First-principles data

a learned potential, quasi-harmonic to first order, on a structure that the potential relaxed and DFT didn't gives BeGa2O4 (I-42d) an αc (300 K, MLIP) of 2.7 ppm/K.